Computed values

MoAl [Pmma, no. 51] was studied in PBEsol+DMFT, where its Sommerfeld coefficient γ equals 2.894 mJ/(mol K²).
Within DFT (r2SCAN), FePtCu [Imm2] is found to have a formation energy relative to the convex hull of 24 meV atom⁻¹, a cohesive energy Ec of 4.96 eV/atom, a DOS(EF) of 0.48 per eV per atom, a bare Sommerfeld coefficient of 3.42 mJ/(mol K²), a calculated density of 13.24 g/cc and a ΔEf with SOC of -0.198 eV/atom.
Measurements on PbTe (Fm-3m) find a cohesive energy of 465 kJ/mol (heats of formation), a density of 8.16 g/cm³ (300 K) and a formation enthalpy of -0.364 eV/atom. Within r²SCAN+rVV10, PbTe [Pm-3m, no. 221] is found to have a formation energy relative to the convex hull of 253 meV atom⁻¹, a cohesive energy Ec of 3.04 eV/atom, a DOS(EF) of 0.58 per eV per atom, a bare Sommerfeld coefficient of 2.74 mJ/(mol K²), a calculated density of 8.95 g/cc and a ΔEf with SOC of -0.165 eV/atom.
MoFe2AuN [P4/mmm, no. 123] was studied in PBEsol+DMFT, where its Sommerfeld coefficient γ equals 64.05 mJ/(mol K²).
SrSe [P63/mmc] was studied in DFT (r2SCAN), where its entropy (298.15 K) equals 82.40 J/(mol K).
A (1 0 1)-oriented surface of Ni5Cu [P4/mmm, no. 123] (thickness t = 4.8 Å) was studied in PBEsol+DMFT, where its Sommerfeld coefficient γ equals 266.64 mJ/(mol K²).
Within harmonic phonons (r²SCAN+U, with PBEsol+U's Born charges), La2MnO4 [P42/ncm] (element: O) is found to have a first phononic bandgap edge ratio f_upper/f_lower from r2SCAN+U (1 when there is no gap) of 1, a zero-point vibrational energy (ZPVE) calculated with r2SCAN+U of 46.2 meV atom⁻¹, a phonon entropy at 298 K calculated with r²SCAN+U of 192.5 J/(mol K), a vibrational heat capacity Cv at 298 K from r2SCAN+U harmonic phonons of 151.2 J/(mol K), a normalized first moment of the O-projected phonon density of states (r2SCAN+U) of 320 cm⁻¹ and an O mean force constant ⟨F⟩ from r2SCAN+U of 118 N/m.
Within DFT (r2SCAN), Mg6AlSn [Amm2] is found to have a formation energy relative to the convex hull of 91 meV atom⁻¹, a cohesive energy Ec of 2.15 eV/atom, a DOS(EF) of 0.35 per eV per atom, a bare Sommerfeld coefficient of 6.64 mJ/(mol K²), a calculated density of 2.79 g/cc and a ΔEf with SOC of -0.012 eV/atom.
Within PBEsol+DMFT, TaNb5Al7 [R3m, no. 160] is found to have a Sommerfeld coefficient γ of 24.74 mJ/(mol K²).
Within PBEsol+DMFT, Ti2VC2 [C2/m, no. 12] is found to have a Sommerfeld coefficient γ of 9.370 mJ/(mol K²).
Within PBEsol+DMFT, W2MoSi [P4_2/mmc, no. 131] is found to have a Sommerfeld coefficient γ of 4.400 mJ/(mol K²).
Within DFT (r2SCAN), Y2TiRh2 [C2/c, no. 15] is found to have a formation energy relative to the convex hull of 20 meV atom⁻¹, a cohesive energy Ec of 5.50 eV/atom, a DOS(EF) of 0.81 per eV per atom, a bare Sommerfeld coefficient of 9.50 mJ/(mol K²) and a calculated density of 6.85 g/cc.
MoPd9Cu2 [P4/mmm, no. 123] was studied in DFT (r2SCAN), where its formation energy relative to the convex hull equals 44 meV atom⁻¹, its cohesive energy Ec equals 4.25 eV/atom, its DOS(EF) equals 0.93 per eV per atom, its bare Sommerfeld coefficient equals 26.3 mJ/(mol K²) and its calculated density equals 11.34 g/cc.
Ti2Ag [I4/mmm] (+1.5% uniaxial strain along [100]) was studied in PBEsol+DMFT, where its Sommerfeld coefficient γ equals 4.359 mJ/(mol K²).
Ta3Pd [Pm-3n, no. 223] was studied in DFT (r2SCAN), where its minimum optical phonon frequency ω_min at the Γ point (imaginary modes negative) equals 79.49 cm⁻¹, its mean linear expansion coefficient α at 300 K equals 6.120 ppm/°C, its heat-capacity-weighted average of the mode Grüneisen parameters at 300 K equals 1.705, its Cp(300 K) equals 99.76 J/(mol K) and its entropy (298.15 K) equals 157.40 J/(mol K).
Within DFT (r2SCAN), TiMo7 [P4/mmm] is found to have a formation energy relative to the convex hull of 5 meV atom⁻¹, a cohesive energy Ec of 5.60 eV/atom, a DOS(EF) of 0.49 per eV per atom, a bare Sommerfeld coefficient of 9.28 mJ/(mol K²) and a calculated density of 9.57 g/cc.
Zr5AlSb3 [P6_3/mcm, no. 193] was studied in DFT (r2SCAN), where its S_vib(50 K) equals 25.2 J/(mol K), its S_vib(100 K) equals 96.3 J/(mol K), its S_vib(200 K) equals 216.9 J/(mol K), its S_vib(298 K) equals 298.8 J/(mol K), its S_vib(600 K) equals 450.0 J/(mol K) and its S_vib(1000 K) equals 563.4 J/(mol K).
Within PBEsol+DMFT, Ta3Ti2CN4 [P3m1] is found to have a Sommerfeld coefficient γ of 21.19 mJ/(mol K²).
Within PBEsol+DMFT, VRhCoIr [Pmmm, no. 47] is found to have a Sommerfeld coefficient γ of 6.984 mJ/(mol K²).
Sr2Pt3O8 [R-3m] was studied in DFT (r2SCAN), where its S_vib(50 K) equals 20 J/(mol K), its S_vib(100 K) equals 68 J/(mol K), its S_vib(200 K) equals 165 J/(mol K), its S_vib(298 K) equals 252 J/(mol K), its S_vib(600 K) equals 446 J/(mol K) and its S_vib(1000 K) equals 603 J/(mol K).
Within DFT (r2SCAN), HfMoMn [Imma, no. 74] is found to have a formation energy relative to the convex hull of 44 meV atom⁻¹, a cohesive energy Ec of 5.21 eV/atom, a DOS(EF) of 0.61 per eV per atom, a bare Sommerfeld coefficient of 4.29 mJ/(mol K²), a calculated density of 11.06 g/cc and a ΔEf with SOC of -0.138 eV/atom.
K2Ba3Mg2H12 [R-3m, no. 166] was studied in a learned potential, harmonic, at constant volume, without any electrons' part, on a structure that the potential relaxed and DFT didn't, where its harmonic heat capacity at 298 K by a learned potential equals 277 J/(mol K).
Cu2CrSe4 [I-42m, no. 121] (ε_[001] = -1%, uniaxial) was studied in PBEsol+DMFT, where its Sommerfeld coefficient γ equals 1.043 mJ/(mol K²).
Within PBEsol+DMFT, MgRhZn2O6 [R3, no. 146] (at 5 gigapascals) is found to have a Sommerfeld coefficient γ of 21.77 mJ/(mol K²).
ScRuZn2 [I4/mmm, no. 139] was studied in DFT (r2SCAN), where its formation energy relative to the convex hull equals 0.0 meV atom⁻¹, its cohesive energy Ec equals 3.75 eV/atom, its DOS(EF) equals 0.34 per eV per atom, its bare Sommerfeld coefficient equals 3.20 mJ/(mol K²) and its calculated density equals 7.68 g/cc.
Pt2Ge [Pnma] was studied in DFT (r2SCAN), where its formation energy relative to the convex hull equals 76 meV atom⁻¹, its cohesive energy Ec equals 5.43 eV/atom, its DOS(EF) equals 0.22 per eV per atom, its bare Sommerfeld coefficient equals 1.53 mJ/(mol K²), its calculated density equals 16.37 g/cc and its ΔEf with SOC equals -0.304 eV/atom.
Experimentally, ZnO (zincite, P63mc) has a heat capacity of 40.25 J/(mol K) (298 K). ZnO [P3m1] was studied in DFT (r2SCAN), where its CV,m at 50 K equals 8.0 J/(mol K), its CV,m at 100 K equals 18.0 J/(mol K), its CV,m at 200 K equals 32.4 J/(mol K), its CV,m at 298 K equals 39.8 J/(mol K), its CV,m at 600 K equals 47.0 J/(mol K) and its CV,m at 1000 K equals 48.8 J/(mol K).
Within DFT (r2SCAN), MgMnCu4Zn2 [P4/mmm, no. 123] is found to have a formation energy relative to the convex hull of 53 meV atom⁻¹, a cohesive energy Ec of 3.02 eV/atom, a DOS(EF) of 0.32 per eV per atom, a bare Sommerfeld coefficient of 6.00 mJ/(mol K²) and a calculated density of 7.31 g/cc.
Within DFT (r2SCAN), omeiite (OsAs2) is found to have a S_vib(50 K) of 4.5 J/(mol K), a S_vib(100 K) of 22.2 J/(mol K), a S_vib(200 K) of 58.5 J/(mol K), a S_vib(298 K) of 84.9 J/(mol K), a S_vib(600 K) of 135.0 J/(mol K) and a S_vib(1000 K) of 172.5 J/(mol K).
CaMgPd2Si2 [P-3m1, no. 164] was studied in PBEsol+DMFT, where its Sommerfeld coefficient γ equals 5.922 mJ/(mol K²).
YMnNiSi2 [I-4m2, no. 119] was studied in DFT (r2SCAN), where its formation energy relative to the convex hull equals 13 meV atom⁻¹, its cohesive energy Ec equals 5.01 eV/atom, its DOS(EF) equals 0.42 per eV per atom, its bare Sommerfeld coefficient equals 4.90 mJ/(mol K²) and its calculated density equals 5.43 g/cc.
As measured, MoC (phase not stated) has a heat capacity of 8.99 cal/(mol K) (298 K). Within DFT (r2SCAN), γ-MoC [P-6m2] is found to have a CV,m at 50 K of 1.4 J/(mol K), a CV,m at 100 K of 9.0 J/(mol K), a CV,m at 200 K of 24.8 J/(mol K), a CV,m at 298 K of 34.4 J/(mol K), a CV,m at 600 K of 45.0 J/(mol K) and a CV,m at 1000 K of 48.0 J/(mol K).